First-principles data

With r2SCAN, we obtain for the SrCa2Al (110) surface (P4/mmm, No. 123) (5.3 Å thin film) a work function φ of 2.75 eV.

Calculations on the Zr6CO2 (0001) surface (P-31m, No. 162) with r2SCAN yield a work function φ of 3.83 eV.